Calculated properties

monoclinic Mg<sub>2</sub>MnSc<sub>2</sub>S<sub>6</sub> (C2/m), T = 600 K by r2SCAN => cubic forces at classical thermal displacements percent of harmonic 27, four phonon percent of heat carrying phonons scattering 19, tunnelling percent of conductivity 31
tetragonal ordered BeSn<sub>0.5</sub>Si<sub>0.5</sub>As<sub>2</sub> (I-4), T = 600 K by r2SCAN => cubic forces at classical thermal displacements percent of harmonic 22, four phonon percent of heat carrying phonons scattering 13, tunnelling percent of conductivity 1
β-zinc tetraborate, temperature: 300 K by r2SCAN => cubic forces at classical thermal displacements percent of harmonic 10, four phonon percent of heat carrying phonons scattering 3, tunnelling percent of conductivity 2
monoclinic Cu<sub>4</sub>MnSi<sub>2</sub>S<sub>7</sub> (C2), T = 300 K by r2SCAN => cubic forces at classical thermal displacements percent of harmonic 20, four phonon percent of heat carrying phonons scattering 13, tunnelling percent of conductivity 4